MgAg2Al2 (C2/m), at 1.5 GPa by r2SCAN => d_max from Ag to its first coordination shell 3.020 Å, change in cell volume -1.776 %